Crystal; Space group; Method; Remark; Result; experiment
Mg₂ScHf₃N₆; C2/m; DFT (r2SCAN); -; elastic constant C46 22.7 GPa; -
SbOBr; C2/m; r²SCAN+rVV10; -; "effective mass of electrons at an angle of 14° to the crystallographic a axis 0.37 m_0; conduction-band effective mass along b 0.38 m_0; electron m* at 14° relative to the a–b plane normal 0.90 m_0"; -
C8H5BF3IO4; P-1; r²SCAN + SOC; -; "VB spin splitting 0.00 meV; spin-splitting parameter α of the valence band 0.00 eV Å; magnitude of the conduction-band spin splitting 0.00 meV; spin-splitting parameter α of the conduction band 0.00 eV Å"; -
Fe₆InGe; P4/mmm; PET-OMat-S (machine-learned potential); -; wavenumber of the lowest-lying optical phonon at the Brillouin zone centre (negative if imaginary) 108.0 cm^-1; -
Pb₂V₂O₇; P2₁/c; r²SCAN+U; -; "theoretical density 6.32 g/cm^3; energy above the convex hull of competing phases -25 meV per atom"; density = 6.31 g/cm³ (chervetite, measured specific gravity)
AgCuS(100) grown on BaCu₂O₂(112); -; r²SCAN+rVV10 with HSE06 band edges; -; "E_v(AgCuS) - E_v(BaCu₂O₂) 1.29 eV; E_c(AgCuS) - E_c(BaCu₂O₂) -0.16 eV"; -
Ti₃TaN₄; I4/mmm; DFT (r2SCAN); -; "theoretical density 8.07 g/cm^3; cohesion energy 6.88 eV per atom; N(E_F) 0.427 per eV per atom"; -
CdIn4P4S; R3m; DFT (r2SCAN); signs depend on the cell's orientation; "NLO coefficient d33 72.6 pm/V; NLO coefficient d22 -56.2 pm/V; NLO coefficient d31 -38.1 pm/V"; -
Ca₃BiN(100) on a PbSe(100) substrate; -; r²SCAN+rVV10; -; "interfacial work of separation 0.96 J/m2; shortest film–substrate distance 2.25 Å"; -
Hg2BrF; Cm; r²SCAN+rVV10 shifted to the HSE06 gap; -; "refractive index n_b at 589 nm 2.13; n at 589 nm along the indicatrix axis 13° from the crystallographic c axis 2.16; refractive index at 589 nm in a direction 27° from the a axis 2.79"; -
Li₃CoC₄; Immm; PBEsol+SOC; -; "near-Fermi-level density of states (DOS, window half-width ≈ 0.2 eV) 0.239 states/eV per atom; max. atomic spin moment m_s 0.250 Bohr magnetons; maximum absolute local orbital moment 0.009 Bohr magnetons"; -
Ti₂VO₄; Fdd2; r²SCAN+U; -; "slope of E_g versus pressure 0.9 meV/GPa; theoretical derivative of the band gap with respect to ln V -0.15 eV; theoretical volume deformation potential of the minimum direct band gap 2.41 eV; normalized volume derivative of the magnetic moment, (V/M)(dM/dV) 0.56; bulk modulus B 171 GPa"; -
GaSb(110) on a hexagonal MoTe₂(0001) substrate; -; r²SCAN+rVV10; -; "interfacial work of separation 0.236 J/m2; shortest film–substrate distance 3.74 Å; interface dipole Δ -0.0136 eV"; -
Ru₄Co₃NiAl₈; I4/mmm; DFT (PBEsol); -; enthalpy of formation -0.66 eV per atom; -
Ba3SrAg; Cm; DFT (r2SCAN); -; enthalpy of formation -0.11 eV per atom; -
LiGaTi₂O₆; R3; r²SCANh; -; low-frequency dielectric constant 22.4; -